Computed values

- Ca2AgAl (P21/m, monoclinic): r²SCAN Bader partial charge averaged over Ca sites 1.34 e, Bader partial charge averaged over Ag sites -1.84 e, Bader partial charge averaged over Al sites -0.83 e
- CaMnTi(PO4)3 (Cc, monoclinic): r2SCAN+U Bader partial charge averaged over Ca sites 1.69 e, Bader partial charge averaged over Mn sites 2.00 e, Bader partial charge averaged over Ti sites 2.50 e, Bader partial charge averaged over P sites 3.90 e, Bader partial charge averaged over O sites -1.49 e
- KCrUO6 (P21/c, monoclinic): r2SCAN+U Bader partial charge averaged over K sites 0.91 e, Bader partial charge averaged over Cr sites 2.12 e, Bader partial charge averaged over U sites 3.08 e, Bader partial charge averaged over O sites -1.02 e
- MgFe2O4 (Cmcm): r2SCAN+U Bader partial charge averaged over Mg sites 1.77 e, Bader partial charge averaged over Fe sites 1.89 e, Bader partial charge averaged over O sites -1.39 e